Computed values

Calculations on K2PbCeBr8 (space group P2/m, no. 10) with r²SCAN+rVV10 yield an energy of formation of -1.61 eV/atom.

With r²SCAN+U, we obtain for Na2NiPd2O6 (space group C2/m) an energy of formation of -1.17 eV/atom.

With PBEsol, we obtain for CdHgZn3Te5 (space group Imm2, no. 44) an energy of formation of -0.33 eV/atom.

Calculations on ZrPd2Cu (space group I4/mmm) with SevenNet-l3i5 (machine-learned potential) yield an energy of formation of -0.60 eV/atom.

With LDA, we obtain for WRe4Al (space group F-43m, no. 216) (remark: doubtful: it includes the strain energy of another functional's geometry) an energy of formation of 0.33 eV/atom.

With HSE06, we obtain for Na2LiGe3Se2S4 (space group P-1, no. 2) an energy of formation of -0.78 eV/atom.

Calculations on MgPdIn (space group I4mm) with r²SCAN yield an energy of formation of -0.53 eV/atom.

Calculations on TaIrCu (space group Imm2) with LDA (remark: doubtful: it includes the strain energy of another functional's geometry) yield an energy of formation of -0.35 eV/atom.